Computed values

We ran DFT-r2SCAN on FeGa3 (space group P42/mnm) (at 600 K) and found that its frequency at which the normalised accumulated lattice thermal conductivity reaches 50% is 51 1/cm and its frequency at which the normalised accumulated lattice thermal conductivity reaches 90% is 174 1/cm. We ran DFT-r2SCAN on ZrCu2 (space group P21/m) (lattice parameters set to ZrGe2 values) and found that its average distance from each atom to its closest neighbor is 2.634 Å and its average distance from the Cu site to its first coordination shell is 2.769 Å.